Calculated properties

Sr<sub>6</sub>Sn<sub>2</sub>ON (Fm-3m); r²SCAN+rVV10; elastic shear modulus: 32.8 GPa; E-modulus: 80.6 GPa; Poisson ratio (ν): 0.23; mass density: 4.79 g/cm3; incompressibility K: 49.3 GPa; universal anisotropic index: 0.21
LiScGeO4 (Pnma); r2SCAN meta-GGA; E(VB) − E(VB−1): 0.00 eV